intermetallic BaRh2Sn in R-3m; PBEsol+SOC; D(E) averaged from about 0.2 eV below to about 0.2 eV above EF: 0.741 states/eV per atom
CaLuS2 in P63/mmc; mBEEF; D(E) averaged from about 0.2 eV below to about 0.2 eV above EF: 0.347 states/eV per atom
ordered Sn0.25Si0.75 in P2/m, same cell size and shape as GeSi3; optB88-vdW; D(E) averaged from about 0.2 eV below to about 0.2 eV above EF: 0.059 states/eV per atom
(100) intermetallic Hf2Zn2Ga surface in P4/mbm, 6.4 Å thin film; r2SCAN; D(E) averaged from about 0.2 eV below to about 0.2 eV above EF: 0.566 states/eV per atom